crystal & space group & theory & vibrational entropy S_vib at T = 50 K [J/(mol K)] & vibrational entropy S_vib at T = 100 K [J/(mol K)] & vibrational entropy S_vib at T = 200 K [J/(mol K)] & vibrational entropy S_vib at T = 298 K [J/(mol K)] & vibrational entropy S_vib at T = 600 K [J/(mol K)] & vibrational entropy S_vib at T = 1000 K [J/(mol K)] \\
\hline
cubic GdCu4Ag & F-43m, cubic & r2SCAN & 24.0 & 80.4 & 166.8 & 223.2 & 325.2 & 401.4 \\